{"formula": "Mg2NbN3", "sg": "P-1", "xc": "DFT (r2SCAN)", "density [g/cm³]": 4.85, "cohesive energy [eV/atom]": 5.26}
{"formula": "SrAg3", "sg": "Pm-3m", "xc": "DFT-PBEsol", "density [g/cm³]": 7.743, "mean distance to the nearest neighbour [Å]": 3.147, "lattice constant a [Å]": 4.451, "mean distance from Sr to its 12 nearest neighbours [Å]": 3.147, "mean distance from Ag to its 12 nearest neighbours [Å]": 3.147}
{"formula": "CoMnSi2N4", "sg": "C2", "xc": "DFT (r2SCAN)", "density [g/cm³]": 4.56, "energy above competing phases [meV/atom]": 17, "cohesive energy [eV/atom]": 5.43}
{"formula": "Li3Ga4", "sg": "P-4m2", "xc": "DFT (r2SCAN)", "density [g/cm³]": 4.46, "cohesive energy [eV/atom]": 2.65, "states at Fermi level [per eV per atom]": 0.19}
{"formula": "YBiBr6", "sg": "C2/m", "xc": "r²SCAN+D4", "density [g/cm³]": 4.50, "energy above competing phases [meV/atom]": 0}
{"formula": "ZrGeTe", "sg": "P4/nmm", "xc": "DFT (r2SCAN)", "density [g/cm³]": 6.76, "cohesive energy [eV/atom]": 4.84, "states at Fermi level [per eV per atom]": 0.22, "lab value": "density 7.66 g/cm³ (tetragonal, X-ray density)"}
{"formula": "RaAl2Te4", "sg": "Cccm", "xc": "DFT (r2SCAN)", "density [g/cm³]": 4.96, "energy above competing phases [meV/atom]": -66, "cohesive energy [eV/atom]": 3.60}
{"formula": "K2MgH4", "sg": "I4/mmm", "xc": "DFT (r2SCAN)", "density [g/cm³]": 1.63, "energy above competing phases [meV/atom]": -6, "cohesive energy [eV/atom]": 2.17}
{"formula": "ScY2AlN4", "sg": "Cmmm", "xc": "DFT-PBEsol", "density [g/cm³]": 5.116, "mean distance to the nearest neighbour [Å]": 2.222, "lattice constant a [Å]": 6.504, "lattice constant b [Å]": 9.400, "lattice constant c [Å]": 3.247, "mean distance from the Y site to its 6 nearest neighbours [Å]": 2.320}
{"formula": "Li2Fe4O7", "sg": "P-1", "xc": "r²SCAN+U", "density [g/cm³]": 4.53, "energy above competing phases [meV/atom]": 59}
{"formula": "KGdGeS4", "sg": "P21", "xc": "r²SCAN+rVV10", "density [g/cm³]": 3.76, "energy above competing phases [meV/atom]": -23, "cohesive energy [eV/atom]": 4.54}
{"formula": "Na2MgSiO4", "sg": "Pc", "xc": "DFT (r2SCAN)", "density [g/cm³]": 2.68, "energy above competing phases [meV/atom]": -9, "cohesive energy [eV/atom]": 5.16}
{"formula": "Sr5Mn3O8", "sg": "F222", "xc": "r²SCAN+U", "density [g/cm³]": 5.13}
{"formula": "NbSn2", "sg": "Fddd", "xc": "r²SCAN+rVV10", "density [g/cm³]": 8.21, "energy above competing phases [meV/atom]": -24, "cohesive energy [eV/atom]": 4.73, "states at Fermi level [per eV per atom]": 0.53, "lab value": "density 8.08 g/cm³"}
{"formula": "NpNSe", "sg": "P4/nmm", "xc": "DFT (r2SCAN)", "density [g/cm³]": 10.66, "energy above competing phases [meV/atom]": 74, "cohesive energy [eV/atom]": 5.38, "states at Fermi level [per eV per atom]": 0.26}
{"formula": "CsCl-type TiRu", "xc": "DFT (r2SCAN)", "density [g/cm³]": 8.58, "cohesive energy [eV/atom]": 6.33, "states at Fermi level [per eV per atom]": 0.23}